Calculated properties

orthorhombic K3LuAs2 in Ibam, #72 was studied in r2SCAN+rVV10, where its c-axis electron effective mass equals 0.29 m_0, its electron mass parallel to the a-axis equals 0.36 m_0 and its electron effective mass along [010] equals 0.41 m_0.